Calculated properties

Crystal & Symmetry & Theory & Result \\
\hline
Nb$_3$STe & #11 & DFT (r2SCAN) & ρλ along the worst axis 34.2 ×10⁻¹⁶ Ω m² \\
Ce$_2$Ni$_2$Sn intermetallic & #71 & DFT (r2SCAN) & ρλ along the worst axis 23.9 ×10⁻¹⁶ Ω m²; current spin polarisation P 4 % \\
CTeTi$_2$ & #160 & DFT (r2SCAN) & ρλ along the worst axis 35.1 ×10⁻¹⁶ Ω m² \\
ordered Sc$_3$PSe$_{1.5}$S$_{0.5}$ & #12 & DFT (r2SCAN) & ρλ along the worst axis 29.5 ×10⁻¹⁶ Ω m² \\
La$_6$Au$_5$Zn intermetallic & #71 & DFT (r2SCAN) & ρλ along the worst axis 17.6 ×10⁻¹⁶ Ω m² \\
KPt$_4$Ge$_4$ (potassium platinum germanide) & #97 & DFT (r2SCAN) & ρλ along the worst axis 39.5 ×10⁻¹⁶ Ω m² \\
Zr$_2$PtZn$_{16}$ intermetallic & #160 & DFT (r2SCAN) & ρλ along the worst axis 23.2 ×10⁻¹⁶ Ω m² \\
Sr$_3$Ag$_4$Si$_2$ (strontium silver silicide) & #12 & DFT (r2SCAN) & ρλ along the worst axis 252 ×10⁻¹⁶ Ω m² \\
MnRhPdAl intermetallic & #119 & DFT (r2SCAN) & ρλ along the worst axis 29.1 ×10⁻¹⁶ Ω m² \\
Pd$_{13}$Tl$_9$ intermetallic & #164 & DFT (r2SCAN) & ρλ along the worst axis 25.9 ×10⁻¹⁶ Ω m² \\
BiScS2 & C2/c & r2SCAN+rVV10 & ρλ along the worst axis 904 ×10⁻¹⁶ Ω m² \\
GePd$_2$SbSr & #129 & DFT (r2SCAN) & ρλ along the worst axis 21.3 ×10⁻¹⁶ Ω m² \\